La3Ge4Si2 (C2/m) by r2SCAN => volume-specific absorption cross-section σ_abs/V of a small sphere in H₂O (400–700 nm) 18 μm²/μm³, volume-specific absorption cross-section σ_abs/V of a small sphere in H₂O (700–1350 nm) 4.3 μm²/μm³
AlNiCaSi2 (I-4m2) by r2SCAN => volume-specific absorption cross-section σ_abs/V of a small sphere in H₂O (400–700 nm) 13 μm²/μm³, volume-specific absorption cross-section σ_abs/V of a small sphere in H₂O (700–1350 nm) 7.0 μm²/μm³
AlAuMg2 (P63/mmc) by r2SCAN => volume-specific absorption cross-section σ_abs/V of a small sphere in H₂O (400–700 nm) 9.9 μm²/μm³, volume-specific absorption cross-section σ_abs/V of a small sphere in H₂O (700–1350 nm) 4.5 μm²/μm³
Ga4Cu2Hf3 (C2/m) by r2SCAN => volume-specific absorption cross-section σ_abs/V of a small sphere in H₂O (400–700 nm) 13 μm²/μm³, volume-specific absorption cross-section σ_abs/V of a small sphere in H₂O (700–1350 nm) 5.6 μm²/μm³
Sb5Se8 (F-43m) by r2SCAN+rVV10 => volume-specific absorption cross-section σ_abs/V of a small sphere in H₂O (400–700 nm) 6.8 μm²/μm³, volume-specific absorption cross-section σ_abs/V of a small sphere in H₂O (700–1350 nm) 2.9 μm²/μm³
CuPd3Mg2 (P-3m1) by r2SCAN => volume-specific absorption cross-section σ_abs/V of a small sphere in H₂O (400–700 nm) 23 μm²/μm³, volume-specific absorption cross-section σ_abs/V of a small sphere in H₂O (700–1350 nm) 4.7 μm²/μm³
AuPd2Ba5 (I4/mcm) by r2SCAN => volume-specific absorption cross-section σ_abs/V of a small sphere in H₂O (400–700 nm) 32 μm²/μm³, volume-specific absorption cross-section σ_abs/V of a small sphere in H₂O (700–1350 nm) 7.4 μm²/μm³
Pt2Ni3Ta2 (C2/m) by r2SCAN => volume-specific absorption cross-section σ_abs/V of a small sphere in H₂O (400–700 nm) 8.0 μm²/μm³, volume-specific absorption cross-section σ_abs/V of a small sphere in H₂O (700–1350 nm) 3.5 μm²/μm³
Y3Sb2S (Immm) by r2SCAN+rVV10 => volume-specific absorption cross-section σ_abs/V of a small sphere in H₂O (400–700 nm) 12 μm²/μm³, volume-specific absorption cross-section σ_abs/V of a small sphere in H₂O (700–1350 nm) 13 μm²/μm³
GaIrFe2 (P4/mmm) by r2SCAN => volume-specific absorption cross-section σ_abs/V of a small sphere in H₂O (400–700 nm) 15 μm²/μm³, volume-specific absorption cross-section σ_abs/V of a small sphere in H₂O (700–1350 nm) 3.7 μm²/μm³
In5Rh (Pmma) by r2SCAN => volume-specific absorption cross-section σ_abs/V of a small sphere in H₂O (400–700 nm) 11 μm²/μm³, volume-specific absorption cross-section σ_abs/V of a small sphere in H₂O (700–1350 nm) 2.9 μm²/μm³
InAu3Sr4 (Pmm2) by r2SCAN => volume-specific absorption cross-section σ_abs/V of a small sphere in H₂O (400–700 nm) 39 μm²/μm³, volume-specific absorption cross-section σ_abs/V of a small sphere in H₂O (700–1350 nm) 7.2 μm²/μm³
TaNbVMo (Imm2) by r2SCAN => volume-specific absorption cross-section σ_abs/V of a small sphere in H₂O (400–700 nm) 11 μm²/μm³, volume-specific absorption cross-section σ_abs/V of a small sphere in H₂O (700–1350 nm) 3.9 μm²/μm³
Bi2RhBa (Cmcm) by r2SCAN+rVV10 => volume-specific absorption cross-section σ_abs/V of a small sphere in H₂O (400–700 nm) 21 μm²/μm³, volume-specific absorption cross-section σ_abs/V of a small sphere in H₂O (700–1350 nm) 8.3 μm²/μm³
Zn4Pd4Sc3 (Immm) by r2SCAN => volume-specific absorption cross-section σ_abs/V of a small sphere in H₂O (400–700 nm) 22 μm²/μm³, volume-specific absorption cross-section σ_abs/V of a small sphere in H₂O (700–1350 nm) 4.1 μm²/μm³
Ni16Ta6Si7 (Fm-3m) by r2SCAN => volume-specific absorption cross-section σ_abs/V of a small sphere in H₂O (400–700 nm) 13 μm²/μm³, volume-specific absorption cross-section σ_abs/V of a small sphere in H₂O (700–1350 nm) 5.0 μm²/μm³